Simulation summary

orthorhombic SrPtO₃ (Cmcm), conduction electrons | r2SCAN with spin–orbit coupling (remark: The undoped crystal's own electrons and holes change the coefficient by 10 μV/K or more up to 10¹⁸ per cm³ at 900 K, and the second set's often at heavier doping and lower temperature too. Those values hang on the gap, and on giving electrons and holes the same relaxation time. r2SCAN usually makes a gap too narrow. HSE06 gives these bands a gap of 2.86 eV) | Seebeck coefficient at 600 K (doping 1e+18 per cm³) -784 μV/K | Seebeck coefficient at 600 K (doping 1e+19 per cm³) -586 μV/K | Seebeck coefficient at 600 K (doping 1e+20 per cm³) -388 μV/K | Seebeck coefficient at 600 K (doping 1e+21 per cm³) -197 μV/K